Simulation summary

1T-TaSe2 in P-3m1; r²SCAN+rVV10; conventional cell volume: 66.66 Å³; number of atoms in the cell: 3; volume per atom: 22.22 Å³
MgMo3S4 in P-1; r2SCAN meta-GGA; unit cell volume: 283.7 Å³; number of atoms in the cell: 16